orthorhombic SnAgNi2 in Ama2, at a pressure of 2 GPa
functional: r²SCAN
distance from Sn to its farthest first-shell neighbor: 2.860 Å
volumetric strain: -1.338 %